Q: What does PBEsol give for orthorhombic Sr2Ca2SiGe (Imma)?
A: The unit cell volume is 731.7 Å³, the number of formula units Z is 4 and the volume per atom is 30.49 Å³.

Q: What does LDA give for monoclinic CdCrO3(SO4) (P21)?
A: The cell volume V (20 atoms) is 307.4 Å³.